Simulation summary

Se₇TeZn₈ (F-43m) / r2SCAN / vibrational entropy at 50 K 78 J/(mol K) / vibrational entropy at 100 K 218 J/(mol K) / vibrational entropy at 200 K 440 J/(mol K) / vibrational entropy at 298 K 587 J/(mol K) / vibrational entropy at 600 K 859 J/(mol K) / vibrational entropy at 1000 K 1062 J/(mol K)
Ir₂P₂Sr (P3₂21) / r2SCAN / vibrational entropy at 50 K 14.5 J/(mol K) / vibrational entropy at 100 K 48.0 J/(mol K) / vibrational entropy at 200 K 105.5 J/(mol K) / vibrational entropy at 298 K 147.0 J/(mol K) / vibrational entropy at 600 K 229.0 J/(mol K) / vibrational entropy at 1000 K 291.5 J/(mol K)